| crystal | symmetry | theory | result |
|---|---|---|---|
| Sc6O3N2 | No. 12 | PBEsol | unit cell volume 264.1 Å³; number of formula units Z 2 |
| Ta2Pb | No. 139 | HSE06 | unit cell volume 117.7 Å³; number of atoms in the cell 6 |